Computed values

r²SCAN+rVV10 shifted to the HSE06 gap gives C$_7$H$_7$N$_3$O$_3$ [#31] an onset of direct absorption at 1 per μm of 3.43 eV, a theoretical onset above band gap of 0.01 eV, an onset of direct absorption at 10 per μm of 4.77 eV, a direct absorption at 589 nm of 0.00 per μm and an efficiency of an ideal solar cell 0.5 μm thick by direct absorption of 0.9 %. r2SCAN predicts that La2ScSi2 [P4/mbm] has a shear modulus of 48 GPa and a Young's modulus of 118 GPa. r²SCAN+U predicts that a neutral O vacancy in CoO$_{14}$S$_2$Te$_2$Y$_2$ [#2] (Wyckoff position 2i (0.13, 0.77, 0.93), O-rich limit) has a change of net moment of 0.0 μB. r2SCAN gives Ca$_2$GePd$_4$Si$_3$ [#115] a permittivity at 633 nm (ε1) of -12 and a permittivity at 633 nm (ε2) of 10.